First-principles data

With r²SCAN, we obtain for AsBiC2Hf4 (P-6m2, no. 187) a states at Fermi level with spin-orbit coupling of 0.41 per eV per atom.